Computed values

Cd4OSe2S (No. 7); SevenNet-l3i5+D3(BJ) (machine-learned potential); cell volume V (16 atoms) 387.8 Å³
zinc telluride (ZnTe) (No. 62); PET-OMAD-S+D3(BJ) (machine-learned potential) (remark: doubtful: it relaxed to a cell whose proportions differ from the given one's by over 8%); cell volume V 207.7 Å³; number of atoms in the cell 8
NaCrSe2 (No. 166); GGA-PBEsol; cell volume V (hexagonal axes) 241.9 Å³; number of formula units Z 3
La2CoSb3 (No. 99); r2SCAN+rVV10; cell volume V 1996 Å³; number of atoms in the cell 72; volume per atom 27.72 Å³